DFT results

Compound, Symmetry, Theory, Color coordinate L*, CIELAB red-green coordinate a*, "CIELAB b* (+ yellow, − blue)", "CIE 1976 a,b chroma"
Al3 Pt1 Y1, P21/m, r2SCAN, 79, -1, 4, 5
Ba3 Pd2 Sb3, Cmcm, r²SCAN+rVV10, 63, 1, -6, 6
Sr2Au3Ga4Sb, P-4m2, r2SCAN, 79, 3, 0.00, 3
Au4 Pd3 Sc2, C2/m, r2SCAN, 75, 0.00, -1, 1